First-principles data

Task: estimate the r²SCAN result for As1 S1 Sn2 [R-3m, no. 166].
Answer: resistivity–mean free path product along the worst axis 13.2 ×10⁻¹⁶ Ω m²

Task: estimate the r²SCAN result for Al1 Ca6 Mg1 [I4/mmm, no. 139].
Answer: resistivity–mean free path product along the worst axis 22.1 ×10⁻¹⁶ Ω m²

Q: What does r²SCAN give for Mo2Ru3Ga [P4/mmm]?
A: The atomic volume is 14.2 Å^3/atom.

Q: What does r²SCAN give for C1 Nb2 Si1 [P63/mmc, no. 194]?
A: The atomic volume is 13.9 Å^3/atom.

Task: estimate the r²SCAN result for Au2 Ge2 Sr1 [I4/mmm, no. 139].
Answer: rms atomic displacement of strontium per Cartesian direction at 298 K 0.103 angstrom, rms atomic displacement of gold per Cartesian direction at 298 K 0.142 angstrom and rms atomic displacement of germanium per Cartesian direction at 298 K 0.122 angstrom

Task: estimate the HSE06 with spin–orbit coupling result for Al2 As4 Ca3 [C2/c, no. 15].
Answer: undoped electrical conductivity over relaxation time along the best-conducting direction at 900 K 0.00026 ×10¹⁸ per Ω m s, second-largest eigenvalue of the σ/τ tensor at zero doping and 900 K 0.00011 ×10¹⁸ per Ω m s and σ/τ (no doping, third principal direction, T = 900 K) 9.3e-05 ×10¹⁸ per Ω m s

Q: What does r²SCAN give for B2 In1 Rh5 Y2 [P4/mbm, no. 127]?
A: The Y 4d partial density of states at the Fermi level per eV per Y atom is 0.29, the Rh 4d partial density of states at the Fermi level per eV per Rh atom is 0.31, the In 5s partial density of states at the Fermi level per eV per In atom is 0.016, the In 5p partial density of states at the Fermi level per eV per In atom is 0.25 and the B 2p partial density of states at the Fermi level per eV per B atom is 0.16.

Task: estimate the DFT-LDA result for a (100)-oriented As1 Be2 P1 Sr1 surface [I4mm, no. 107] (5.6 Å thick) (remark: doubtful: it includes the strain energy of another functional's geometry).
Answer: surface energy 1.30 J m-2

Task: estimate the r²SCAN+rVV10 result for a (001)-oriented Ag1 Cu1 In2 Te4 surface [I-4, no. 82] (half a plane of Te termination above CuIn, from the bulk band edges).
Answer: surface ionization potential 4.59 eV

Task: estimate the r²SCAN result for La1 S6 Sc3 [P21/m, no. 11] (calculated at 300 K).
Answer: κ_lat (a axis) 1.9 W/mK, κL along b 4.3 W/mK and κph ∥ c 2.9 W/mK

Task: estimate the r²SCAN result for Au1 In4 Ni2 [R-3m, no. 166] (remark: without LO-TO splitting).
Answer: top zone-centre optical mode 188 cm-1

Task: estimate the r²SCAN with HSE06 band edges result for As on Si's site in orthorhombic Ba2SiO4 [Pnma].
Answer: no-phonon line energy for hole trapping by the defect in charge state -1 3.73 eV, relaxation energy for hole capture in charge state -1 1.47 eV, average vibrational quantum for hole capture by a center of charge -1 47 meV, lower limit on the Huang–Rhys factor for hole capture by a center of charge -1 31.3, classical barrier ΔEb for non-radiative hole capture in the -1 charge state 0.87 eV and PL peak position for radiative hole capture by the -1 charge state 2.26 eV

Q: What does r²SCAN+U give for LaMo2O6 [P21]?
A: The atomic volume is 14.0 Å^3/atom.

Q: What does GGA-PBEsol give for ZnPbSn2P3Sb [P1] (+1% biaxial strain in the (100) plane)?
A: The atomic volume is 26.8 Å^3/atom.

Task: estimate the r²SCAN+rVV10 result for Cr2 Cs2 Se6 U1 [C2/m, no. 12].
Answer: hole effective mass along the b axis 2.8 m0 and hole mass along the a-axis 6.7 m0

Q: What does r²SCAN+rVV10 give for C24H26N4 [P-1, no. 2]?
A: The incompressibility is 12 GPa.